| compound | space group | method | result |
|---|---|---|---|
| NbIr | P4/mmm | r²SCAN | unit-cell volume 31.72 Å³; number of formula units Z 1 |
| K₄NiP₂S₈ | P-1, triclinic | r²SCAN | unit-cell volume (Z = 1) 390.9 Å³; volume per atom 26.06 Å³ |
| AlNbCN | P3m1 | AM05 | unit-cell volume 49.49 Å³; number of atoms in the cell 4 |
| SrMgSn | Pnma, orthorhombic | N12 | unit-cell volume (Z = 4) 342.1 Å³ |
| bcc Sr | - | r²SCAN | unit-cell volume 111.5 Å³; number of atoms in the cell 2; volume per atom 55.76 Å³ |
| Ag₃Al₅S₉ | P2₁, monoclinic | r2SCAN+rVV10 | unit-cell volume (Z = 2) 719.8 Å³; volume per atom 21.17 Å³ |
| Cu₂ZnGa | Pnma, orthorhombic | r²SCAN | unit-cell volume (16 atoms) 204.8 Å³ |
| RuFe2 | Fmmm | PBE | unit-cell volume 152.6 Å³; number of atoms in the cell 12 |
| SrCaPtAu | F-43m | HISS+SOC | unit-cell volume 392.6 Å³; number of formula units Z 4 |
| CoAg₈ | I4/mmm, tetragonal | BEEF-vdW | unit-cell volume 322.2 Å³; number of formula units Z 2 |
| EuRh2SiP | I4/mmm | PBE+U | unit-cell volume 348.8 Å³; number of formula units Z 4 |
| ordered Mg₀.₅Cd₀.₅Te | R3m, rhombohedral | BEEF-vdW | unit-cell volume (hexagonal axes) 432.4 Å³; number of atoms in the cell 12 |